First-principles data

Calculations on Co2Al2Si [P-3m1, #164] with DFT-r2SCAN yield an energy above hull of 31 meV/atom, a cohesive energy of 4.71 eV/atom, a states at Fermi level of 0.59 per eV per atom, an unenhanced Sommerfeld coefficient of 6.95 mJ/(mol K²) and a density of 5.24 g/cm³. Calculations on Ca2TiPd3Sb4 [P-4m2, #115] with DFT-r2SCAN yield an energy above hull of 69 meV/atom, a cohesive energy of 3.89 eV/atom, a states at Fermi level of 0.28 per eV per atom, an unenhanced Sommerfeld coefficient of 6.7 mJ/(mol K²), a density of 6.77 g/cm³ and a formation energy with spin-orbit coupling of -0.754 eV/atom. With DFT-r2SCAN, we obtain for La8Rh3Pt2 [C2/m, #12] an energy above hull of 60 meV/atom, a cohesive energy of 5.31 eV/atom, a states at Fermi level of 0.78 per eV per atom, an unenhanced Sommerfeld coefficient of 23.8 mJ/(mol K²), a density of 7.26 g/cm³ and a formation energy with spin-orbit coupling of -0.746 eV/atom. Calculations on NaAg(CN)2 [C2/c] with DFT-r2SCAN yield an isochoric heat capacity (50 K) of 37.2 J/(mol K), an isochoric heat capacity (100 K) of 70.8 J/(mol K), an isochoric heat capacity (200 K) of 107.4 J/(mol K), an isochoric heat capacity (298 K) of 120.0 J/(mol K), an isochoric heat capacity (600 K) of 132.0 J/(mol K) and an isochoric heat capacity (1000 K) of 139.2 J/(mol K). With DFT-r2SCAN, we obtain for Ti5VSb2 [P-4m2] an energy above hull of 26 meV/atom, a cohesive energy of 4.55 eV/atom, a states at Fermi level of 1.06 per eV per atom, an unenhanced Sommerfeld coefficient of 20.00 mJ/(mol K²), a density of 6.40 g/cm³ and a formation energy with spin-orbit coupling of -0.400 eV/atom. Calculations on ScCuGa5 [P4/mmm, #123] with DFT-r2SCAN yield an energy above hull of 30 meV/atom, a cohesive energy of 3.46 eV/atom, a states at Fermi level of 0.35 per eV per atom, an unenhanced Sommerfeld coefficient of 5.74 mJ/(mol K²) and a density of 6.51 g/cm³. Calculations on La3ZnO [Imma] with r²SCAN+rVV10 yield an energy above hull of 14 meV/atom, a cohesive energy of 4.82 eV/atom, a states at Fermi level of 0.62 per eV per atom, an unenhanced Sommerfeld coefficient of 7.35 mJ/(mol K²) and a density of 6.66 g/cm³. Calculations on ZrNbSb [Pnma, #62] with DFT-r2SCAN yield an energy above hull of 7 meV/atom, a cohesive energy of 5.51 eV/atom, a states at Fermi level of 0.45 per eV per atom, an unenhanced Sommerfeld coefficient of 3.21 mJ/(mol K²), a density of 8.08 g/cm³ and a formation energy with spin-orbit coupling of -0.620 eV/atom. Calculations on NbPt [P4/mmm, #123] with PBEsol+DMFT yield an electronic heat capacity coefficient γ of 3.184 mJ/(mol K²). With DFT-r2SCAN, we obtain for HoFe6Ge6 [Cmcm, #63] an energy above hull of 0.0 meV/atom, a states at Fermi level of 0.35 per eV per atom, an unenhanced Sommerfeld coefficient of 10.8 mJ/(mol K²), a density of 8.42 g/cm³ and a net moment without 4f moments of 0.00 μB per formula unit. With r²SCAN+U, we obtain for Ca2BiCrO6 [Cmc21, #36] a vibrational entropy (50 K) of 18 J/(mol K), a vibrational entropy (100 K) of 62 J/(mol K), a vibrational entropy (200 K) of 151 J/(mol K), a vibrational entropy (298 K) of 223 J/(mol K), a vibrational entropy (600 K) of 375 J/(mol K) and a vibrational entropy (1000 K) of 497 J/(mol K). Calculations on CaPrCo4P4 [P4/mmm, #123] with r²SCAN, harmonic, at constant volume yield a harmonic heat capacity at 298 K by r2SCAN of 220 J/(mol K). With DFT-r2SCAN, we obtain for Rb6Si2O7 [P21/c] a vibrational entropy (50 K) of 68 J/(mol K), a vibrational entropy (100 K) of 176 J/(mol K), a vibrational entropy (200 K) of 334 J/(mol K), a vibrational entropy (298 K) of 446 J/(mol K), a vibrational entropy (600 K) of 674 J/(mol K) and a vibrational entropy (1000 K) of 856 J/(mol K). Calculations on Mg2LiNi [P4/mmm, #123] (lattice fixed to that of Mg2PdNi) with PBEsol+DMFT yield an electronic heat capacity coefficient γ of 4.660 mJ/(mol K²). Calculations on the (100) face of ZrNiGe [Pnma, #62] (thickness t = 6.5 Å) with PBEsol+DMFT yield an electronic heat capacity coefficient γ of 3.270 mJ/(mol K²). Calculations on D019 Fe3Ge [P63/mmc] with PBEsol+DMFT yield an electronic heat capacity coefficient γ of 100.00 mJ/(mol K²). With DFT-r2SCAN, we obtain for ThCo2Ge2 [I4/mmm] an energy above hull of 0.0 meV/atom, a cohesive energy of 5.20 eV/atom, a states at Fermi level of 0.51 per eV per atom, an unenhanced Sommerfeld coefficient of 6.00 mJ/(mol K²), a density of 9.86 g/cm³ and a formation energy with spin-orbit coupling of -0.569 eV/atom. With r²SCAN+U, we obtain for Ba4Mn3O10 [Cmce] a vibrational entropy (50 K) of 32 J/(mol K), a vibrational entropy (100 K) of 109 J/(mol K), a vibrational entropy (200 K) of 257 J/(mol K), a vibrational entropy (298 K) of 381 J/(mol K), a vibrational entropy (600 K) of 641 J/(mol K) and a vibrational entropy (1000 K) of 850 J/(mol K). Calculations on La2Ni3Ga2 [Cmcm, #63] with DFT-r2SCAN yield an energy above hull of 88 meV/atom, a cohesive energy of 4.40 eV/atom, a states at Fermi level of 0.64 per eV per atom, an unenhanced Sommerfeld coefficient of 10.57 mJ/(mol K²) and a density of 7.58 g/cm³. With PBEsol+DMFT, we obtain for a sheet of V2MoS6 [C2/m, #12] (1L) an electronic heat capacity coefficient γ of 14.697 mJ/(mol K²). With r²SCAN+rVV10, we obtain for La6Sb3AsS2 [C2/m] an energy above hull of 34 meV/atom, a cohesive energy of 5.44 eV/atom, a states at Fermi level of 0.37 per eV per atom, an unenhanced Sommerfeld coefficient of 10.4 mJ/(mol K²), a density of 6.05 g/cm³ and a formation energy with spin-orbit coupling of -1.866 eV/atom. Calculations on ordered Al0.5In0.5N [Pmn21, #31] with DFT-PBEsol yield a lowest optical phonon at the zone centre (negative if imaginary) of 99.83 cm⁻¹, a mean linear thermal expansion coefficient at 300 K of 3.582 10⁻⁶/K, a mean Grüneisen parameter at 300 K of 0.755, a heat capacity at constant pressure at 300 K of 35.44 J/(mol K) and an entropy at 298.15 K of 33.28 J/(mol K). With DFT-r2SCAN, we obtain for amorphous Fe65B35 (remark: a learned potential made the glass) a vibrational entropy at 300 K of 2.55 k_B per atom and a zero-point energy of 60.1 meV/atom. Calculations on a (10-10) film of Zr6CuAs2 (thickness ≈ 13 Å, indices referred to the ordered cell, Ti substituted for the outermost Zr) with PBEsol+DMFT yield an electronic heat capacity coefficient γ of 18.558 mJ/(mol K²).